Computed values

## zinc azide (Zn(N3)2) (C2, #5)
r2SCAN meta-GGA results
remark: signs depend on the cell's orientation
electro-optic tensor element r61: 0.30 pm/V
electro-optic tensor element r32: -0.06 pm/V

## Bi2Ni4Sb2Ti3 (I-42m, #121), at 300 K
r2SCAN meta-GGA results
lattice thermal conductivity: 8.1 W/m-K
isotopically pure lattice thermal conductivity: 8.2 W/m-K
lattice thermal conductivity including grain-boundary scattering (100 nm grains): 3.9 W/m-K
lattice contribution to the thermal diffusivity: 4.0 mm²/s
C_V per unit volume: 2.04 MJ/(m³ K)
heat-capacity-weighted mean anharmonic linewidth relative to frequency (%): 0.55

## Mg2ScSbN4 (Pmn21)
DFT (PBEsol) results
m_e*: 0.44 mₑ

## AgGaHg2Te4 (I-4, #82)
HSE06 hybrid DFT results
calculated energy gap: 0.46 eV

## GaGeO3 (P21/c, #14)
r2SCAN meta-GGA results
heat of formation: -1.73 eV per atom

## In2SiS3 (P-1)
an optimally tuned hybrid (PBE-based, with a spin-orbit correction) results
calculated direct–fundamental bandgap difference (optimally tuned hybrid functional): 0.29 eV

## AsK3Se3 (P213, #198)
HSE06 hybrid DFT results
calculated E_g (direct): 3.00 eV

## Nb3Se4 (P63/m), at 300 K
r2SCAN meta-GGA results
third- to second-order force ratio F_3/F_2 in percent at classical thermal displacements: 15
four-phonon share of heat-carrying phonon scattering in per cent: 2
coherence contribution to lattice thermal conductivity in percent: 2